DFT results

DFT-r2SCAN predicts that Cd3 K2 Pb1 Sb4 (space group Cm, no. 8) has a cell volume V (Z = 2) of 682.6 Å³.